crystal & symmetry & method & result \\
\hline
BiCa4SSb & I4mm & r2SCAN+rVV10 & cell volume V (Z = 2) 434.1 Å³ \\
Au2InPd & P4/mmm & DFT-PBEsol & volume of the conventional unit cell 68.10 Å³; number of atoms in the cell 4 \\
CuZn3 & P6_3/mmc & DFT-PBE & volume of the unit cell 109.5 Å³; number of formula units Z 2 \\
CSbSn & P-3m1 & r2SCAN+rVV10 & cell volume V 423.5 Å³; number of atoms in the cell 18 \\